Calculated properties

## CdBi2O in #53, wavelength: 633, thickness: 10
DFT (r2SCAN) results
b* color value (+ yellow, − blue): -1
metric chroma (C*): 1
solar absorptivity of a planar surface: 27 %
visible light transmittance of a film 10 nm thick: 19 %
width of the energy window where the principal components of Re ε differ in sign: 0.00 eV
absolute reflectance anisotropy between polarizations at 633 nm: 10 points

## U2Mo2C3 in #12, wavelength: 633, thickness: 10
DFT (r2SCAN) results
b* color value (+ yellow, − blue): 4
metric chroma (C*): 5
solar absorptivity of a planar surface: 46 %
visible light transmittance of a film 10 nm thick: 24 %
width of the energy window where the principal components of Re ε differ in sign: 0.00 eV
absolute reflectance anisotropy between polarizations at 633 nm: 14 points